First-principles data

PET-MAD-S 1.6 (machine-learned potential) gives KMgBiCl6 (P312) a cell volume per atom of 30.3 Å^3/atom.